Simulation summary

When RbBiBe2F8 in R32 is calculated with r2SCAN meta-GGA, the avg. Bader vol. (Rb) is 26.4 Å³, the avg. Bader vol. (Bi) is 17.6 Å³, the avg. Bader vol. (Be) is 1.3 Å³ and the avg. Bader vol. (F) is 16.1 Å³.
When electrons in Sr5(AsO4)3F in P63/m is calculated with HSE06 + SOC, the (PF/τ)_max (300 K) is 2.8 ×10¹⁰ W/(m K² s), the (PF/τ)_max (600 K) is 7.5 ×10¹⁰ W/(m K² s) and the (PF/τ)_max (900 K) is 14 ×10¹⁰ W/(m K² s).